First-principles data

| Crystal | Symmetry | Theory | Result |
|---|---|---|---|
| Ba$_3$Ir$_2$Zn$_7$ | No. 139 | DFT (r2SCAN) | average atomic basin volume of barium from Bader analysis 30.3 Å^3; average atomic basin volume of iridium from Bader analysis 26.7 Å^3; average atomic basin volume of zinc from Bader analysis 24.5 Å^3 |
| HfTiW | No. 74 | DFT (r2SCAN) | average atomic basin volume of hafnium from Bader analysis 17.0 Å^3; average atomic basin volume of titanium from Bader analysis 12.5 Å^3; average atomic basin volume of tungsten from Bader analysis 25.2 Å^3 |
| CuAg$_6$Zn$_5$ | No. 71 | DFT (r2SCAN) | average atomic basin volume of copper from Bader analysis 13.1 Å^3; average atomic basin volume of silver from Bader analysis 17.5 Å^3; average atomic basin volume of zinc from Bader analysis 13.3 Å^3 |
| RbV5Se8 | C2/m | DFT (r2SCAN) | average atomic basin volume of rubidium from Bader analysis 26.7 Å^3; average atomic basin volume of vanadium from Bader analysis 10.6 Å^3; average atomic basin volume of selenium from Bader analysis 28.1 Å^3 |